DFT results

When Ca$_2$IrH$_5$ in I4mm is calculated with r²SCAN, the volume is 12 Å^3/atom.
When TiNb$_2$Cd in P4mm is calculated with r2SCAN+rVV10, the mass density is 7.92 g/cm3, the E$_{coh}$ is 4.92 eV per atom and the total DOS at the Fermi energy is 0.752 per eV per atom.
When NOCl in Pnma is calculated with HSE06, the computed bandgap is 3.1 eV.
We ran r²SCAN on WOsB in Ima2 and found that its formation enthalpy is -0.2 eV per atom.